Computed values

HSE06 run on K3Fe2(PO4)3 (space group C2/c) finished: magnitude of the largest Fe magnetic moment within atomic spheres = 4.04 μ_B
HSE06 run on CrNbO4 (space group P2/c) finished: magnitude of the largest Cr magnetic moment within atomic spheres = 2.46 μ_B
HSE06 run on HoMnTeO6 (space group C2/c) (remark: 4f moments left out) finished: magnitude of the largest Mn magnetic moment within atomic spheres = 3.35 μ_B
HSE06 run on ZnAuF6 (space group R-3) finished: magnitude of the largest Au magnetic moment within atomic spheres = 0.42 μ_B, magnitude of the largest F magnetic moment within atomic spheres = 0.19 μ_B